Calculated properties

## A-Dy2O3, using the Pm2O3 cell parameters
HSE06 results
net magnetic moment: 2.00 μB per atom

## glassy Si31.6Li3.5O64.9
r2SCAN results
remark: a learned potential made the glass
static dielectric constant: 4.278

## Cs2NbSCl5 in I4mm
r²SCAN+rVV10 results
mean electron effective mass: 2.50 electron masses

## HRhO2 in Pmn21
r²SCAN+D3(BJ) results
lowest optical phonon at the zone centre (negative if imaginary): 164.7 cm⁻¹